r2SCAN gives Mg<sub>3</sub>PtAl<sub>3</sub>Si<sub>2</sub> (P-62m, hexagonal) an energy above hull (E<sub>hull</sub>) of 0.0 meV/atom, a cohesive energy of 3.88 eV atom⁻¹, a density of states at the Fermi level of 0.19 per eV per atom, a bare linear specific-heat coefficient γ<sub>b</sub> of 3.96 mJ/(mol K²), a density ρ of 4.36 g cm⁻³ and a ΔE<sub>f</sub> with SOC of -0.439 eV atom⁻¹.